At the r2SCAN level, NiIr2Cu in P4mm shows an unscreened plasma energy of the conduction electrons of 4.90 eV, a smallest principal Drude plasma energy ħω_p of 4.64 eV, a −ε1/ε2 at 633 nm of 0.65, a solar absorptance at zero transmittance of 26 %, a daylight transmission at 10 nm thickness of 13 % and a hyperbolic bandwidth of 0.00 eV.

At the r2SCAN+U+rVV10 level, KHgCoCl6 in C2 shows a magnitude of the Co spin magnetic moment with spin-orbit coupling of 2.84 μ_B.

At the r2SCAN level, SrCa4Bi2O2 in Pmm2 shows a mean atomic volume of 25 Å³/atom.

According to HSE06, a N(Ga) center in InGa3N4 in Cm (site 2a at 0.5 0 0.5) (remark: further charges may be stable) has a charge-state transition level (2+/+) referenced to the VBM of 0.70 eV, a charge-state transition level (2+/+) under the CBM of 1.48 eV, a charge-state transition level (+/0) referenced to the VBM of 1.49 eV and a charge-state transition level (+/0) under the CBM of 0.69 eV.

At the LDA+SOC level, manganese monogermanide in P6/mmm (spins alternating (0001) planes) shows a net spin moment of 0.0 μB per atom. As measured, MnGe (B20, P213) has a saturation moment per atom of 0.95 μB (in a saturating field, 5 K, approximate; field-induced technical saturation above about 13 T, helimagnet, magnetization curves).

According to r2SCAN, Pd2PtAu in R3m has a worst-axis ρ0λ of 17.2 ×10⁻¹⁶ Ω m² and a charge-current spin polarization Pj of 7 %.

At the r2SCAN level, GaB3Sb2As2 in Cm (+2% uniaxial strain along [010]) (remark: doubtful: differences from other cells or methods may come from unequal k-meshes, smearings or other settings) shows a lowest zone-center optical phonon frequency (negative if imaginary) of 47.06 1/cm.

At the r2SCAN level, Co2Rh3 in C2/m shows a μ_0M_s of 1.12 T and a Fermi-level spin polarization of -21 %.

According to r2SCAN, Li substituting for V in Mg2VO4 in Fd-3m (1 in 4) has a mean density of states in a window of roughly ±0.4 eV centred on EF of 0.106 states/eV per atom, a total spin magnetic moment of the cell of 0.001 μ_B and a largest single-site spin moment (m_max) of 0.000 μ_B.

At the r2SCAN+rVV10 with HSE06 band edges level, interstitial vanadium in β-vanadia shows a number of unpaired electrons per defect of charge +5 of 0.00, a number of unpaired electrons per defect of charge +4 of 1, a number of unpaired electrons per defect of charge +3 of 0.00 and a number of unpaired electrons per defect of charge +2 of 3.

According to r2SCAN+rVV10, Hg4Te3Se in Pmn21 has a crystallographic density Dx of 7.89 g/cm^3, an energy above the lowest-energy combination of other phases of 16 meV atom⁻¹, a cohesive energy (E_coh) of 1.82 eV/atom and a D(EF) of 0.00 per eV per atom.

According to HSE06, MnSbO4 in Cmmm has a largest sphere-integrated Mn moment magnitude of 3.37 μ_B.